Calculated properties

r²SCAN run on orthorhombic AgCl₃Li₂ (space group Immm) finished: conventional cell volume (Z = 2) = 229.2 Å³, volume per atom = 19.10 Å³
BEEF-vdW run on α-CV₂ finished: conventional cell volume = 131.3 Å³, number of formula units Z = 4